DFT results

r²SCAN+rVV10 run on C10H8N2O2S [P-1] finished: Bader volume averaged over C sites = 9.8 Å^3, Bader volume averaged over H sites = 6.4 Å^3, Bader volume averaged over O sites = 17.8 Å^3, Bader volume averaged over N sites = 14.2 Å^3, Bader volume averaged over S sites = 15.8 Å^3
DFT-r2SCAN run on LaGaZrO5 [C2/c] finished: Bader volume averaged over La sites = 19.1 Å^3, Bader volume averaged over Ga sites = 8.9 Å^3, Bader volume averaged over Zr sites = 10.0 Å^3, Bader volume averaged over O sites = 14.8 Å^3
DFT-r2SCAN run on Ti₃HfN₂ [Amm2, No. 38] finished: Bader volume averaged over Hf sites = 18.1 Å^3, Bader volume averaged over Ti sites = 12.1 Å^3, Bader volume averaged over N sites = 11.9 Å^3
DFT-r2SCAN run on CoThSiC [P4/nmm, No. 129] finished: Bader volume averaged over Th sites = 19.8 Å^3, Bader volume averaged over Co sites = 13.9 Å^3, Bader volume averaged over Si sites = 10.8 Å^3, Bader volume averaged over C sites = 16.3 Å^3
r²SCAN+U run on CsTl2UBr6 [P21/c] finished: Bader volume averaged over Cs sites = 40.6 Å^3, Bader volume averaged over Tl sites = 35.0 Å^3, Bader volume averaged over U sites = 22.9 Å^3, Bader volume averaged over Br sites = 42.7 Å^3
DFT-r2SCAN run on ZnCoTi₃ [P2₁/m, No. 11] finished: Bader volume averaged over Ti sites = 12.7 Å^3, Bader volume averaged over Co sites = 18.5 Å^3, Bader volume averaged over Zn sites = 19.9 Å^3
DFT-r2SCAN run on Zn₂Au₄CuY [R-3m, No. 166] finished: Bader volume averaged over Y sites = 15.3 Å^3, Bader volume averaged over Cu sites = 11.1 Å^3, Bader volume averaged over Au sites = 22.5 Å^3, Bader volume averaged over Zn sites = 12.6 Å^3
r²SCAN+rVV10 run on CsBiCdI6 [P312] finished: Bader volume averaged over Cs sites = 41.0 Å^3, Bader volume averaged over Bi sites = 24.5 Å^3, Bader volume averaged over Cd sites = 18.7 Å^3, Bader volume averaged over I sites = 52.4 Å^3
r²SCAN+U+rVV10 run on Cr2XeF10 [P-1] finished: Bader volume averaged over Cr sites = 6.5 Å^3, Bader volume averaged over Xe sites = 30.7 Å^3, Bader volume averaged over F sites = 14.2 Å^3
DFT-r2SCAN run on AuNi₂Se₃ [P-3m1, No. 164] finished: Bader volume averaged over Ni sites = 10.8 Å^3, Bader volume averaged over Au sites = 22.1 Å^3, Bader volume averaged over Se sites = 21.3 Å^3
r²SCAN+rVV10 run on C₁₆H₁₂N₆Pd [P2₁/c, No. 14] finished: Bader volume averaged over Pd sites = 17.9 Å^3, Bader volume averaged over C sites = 10.6 Å^3, Bader volume averaged over N sites = 12.6 Å^3, Bader volume averaged over H sites = 6.5 Å^3
DFT-r2SCAN run on MnBa₃N₃ [P6₃/m, No. 176] finished: Bader volume averaged over Ba sites = 29.4 Å^3, Bader volume averaged over Mn sites = 14.4 Å^3, Bader volume averaged over N sites = 17.6 Å^3